First-principles data

F32Ge7Zr [I-43m] by optB86b-vdW => magnetic moment 0.00 μB/formula unit
Ga4La2MnNi3 [P-4m2] by MS-B86bl (remark: another spin order may be lower) => magnetic moment 3.28 μB/formula unit
Nb3Se4 [P63/m] by r2SCAN+rVV10 => magnetic moment 0.00 μB/formula unit
Ag2Se2Sr [P-3m1] by r2SCAN+rVV10 => magnetic moment 0.00 μB/formula unit
O6SrTeV [P-31c] by r2SCAN => magnetic moment 0.00 μB/formula unit
FeO12Y6 [R-3] by PBEsol (remark: another spin order may be lower) => magnetic moment 3.99 μB/formula unit
Br25NaTc12 [P-1] by r2SCAN+rVV10 => magnetic moment 0.00 μB/formula unit
O24TiZr11 [P1] by r2SCAN => magnetic moment 0.00 μB/formula unit
Fe3Co [P2/m] by LDA (VWN) => magnetic moment 8.96 μB/formula unit
CuHgRbS2 [I-4m2] by r2SCAN+rVV10 => magnetic moment 0.00 μB/formula unit
B4Hf3Nb [Amm2] by r2SCAN => magnetic moment 0.00 μB/formula unit
NiAl2Cl8 [C2/c] by r2SCAN+U+rVV10 => magnetic moment 0.00 μB/formula unit
O8W3 [Pbam] by r2SCAN => magnetic moment 0.00 μB/formula unit
VCu6In [P4/mmm] by PBEsol (remark: not the ground state) => magnetic moment 1.70 μB/formula unit
Ir3K2Te6 [R-3] by r2SCAN+rVV10 => magnetic moment 0.00 μB/formula unit
CoGeIn2O6 [R3] by PBEsol (remark: other calculations of this phase find no net moment) => magnetic moment 3.01 μB/formula unit